First-principles data

Formula  Space group  Case  Theory  Result
FePdSbO6  P-31c  -  r2SCAN+U  energy above the ground-state hull 60 meV per atom; mass density 6.45 g/cm³; SOC-corrected formation energy -1.249 eV atom⁻¹
MnNi5P  P4/mmm  Cu-for-Ni substitution (Cu_Ni) (11-fold site), sublattice concentration 1/20  DFT (PBEsol)  substitution energy 0.62 eV
CsRb3Cl4  Pm-3m  -  r2SCAN+rVV10  energy above the ground-state hull 26 meV per atom; E_coh per atom 3.34 eV atom⁻¹; mass density 2.98 g/cm³
Y5Cu4Au  P4/mmm  -  DFT (r2SCAN)  ratio of absorption cross-section to particle volume for a small sphere suspended in water at wavelengths of 400 to 700 nm 30 μm²/μm³; ratio of absorption cross-section to particle volume for a small sphere suspended in water at wavelengths of 700 to 1350 nm 6.0 μm²/μm³